formula, theory, remark, valence offset (film less substrate) [eV], conduction offset (film less substrate) [eV]
AlP(110) (F4̄3m)/GdTaO₄(001) (P2/c) heterojunction, r²SCAN+rVV10 with HSE06 band edges, 4f levels left out, 3.23, -0.10